We ran r2SCAN on Ta2WN3 (R32, No. 155) and found that its average linear thermal expansion coefficient at room temperature is 4.944 ppm/°C, its mean Gruneisen parameter ⟨γ⟩ (300 K) is 1.814, its Cp at room temperature is 117.36 J/(mol K) and its entropy at 298.15 K is 113.70 J/(mol K).